{"compound": "AgZrF6", "space_group": "P-1", "method": "r2SCAN", "volume of the conventional unit cell [Å³]": 123.8, "number of atoms in the cell": 8}
{"compound": "Ca2CrVO6", "space_group": "C2/m", "method": "PBEsol", "volume of the conventional unit cell (20 atoms) [Å³]": 210.2}
{"compound": "Na6SnWO8", "space_group": "P2", "method": "PET-MAD-S 1.6 (machine-learned potential)", "volume of the conventional unit cell [Å³]": 193.3, "number of atoms in the cell": 16, "volume per atom [Å³]": 12.08}
{"compound": "Mg3SeTe2", "space_group": "Imm2", "method": "PBEsol", "volume of the conventional unit cell (12 atoms) [Å³]": 369.5}
{"compound": "Cd3CuSn2O8", "space_group": "Pm", "method": "PBEsol", "volume of the conventional unit cell [Å³]": 173.2, "number of atoms in the cell": 14}
{"compound": "CaPbHfZrO6", "space_group": "Cm", "method": "LDA", "volume of the conventional unit cell (20 atoms) [Å³]": 259.6}
{"compound": "MgCd3(O2)4", "space_group": "R-3", "method": "r2SCANh", "volume of the conventional unit cell (hexagonal axes) [Å³]": 416.5, "number of formula units Z": 3}
{"compound": "Y5NiZn4", "space_group": "P4/mmm", "method": "r2SCAN", "volume of the conventional unit cell [Å³]": 218.9, "number of formula units Z": 1}